First-principles data

amorphous Ge-Se-As (30 at.% Se and 28 at.% As, balance Ge); r2SCAN+rVV10 (remark: a learned potential made the glass; this method failed its lab check; its conductivities tend to be low); κ_AF at 100 K 0.189 W/(m·K); κ_AF at 150 K 0.204 W/(m·K); κ_AF at 200 K 0.211 W/(m·K); κ_AF at 250 K 0.214 W/(m·K); κ_AF at 400 K 0.218 W/(m·K); κ_AF at 500 K 0.219 W/(m·K)